Calculated properties

| crystal | symmetry | case | functional | remark | result |
|---|---|---|---|---|---|
| CaF2 | Fm-3m | O on F's site | HSE06 | - | net spin magnetic moment m_s at defect charge 0 1 Bohr magnetons; net spin magnetic moment m_s at defect charge -1 0 Bohr magnetons |
| diamond cubic silicon | - | S_Si–C_i | HSE06 | S_Si–C_i can rearrange into a lower defect | net spin magnetic moment m_s at defect charge +1 1 Bohr magnetons |
| bixbyite indium(III) oxide | #206 | Zn_In–Zn_In | HSE06 | the host may rearrange around Zn_In–Zn_In(+1) | net spin magnetic moment m_s at defect charge +1 1 Bohr magnetons |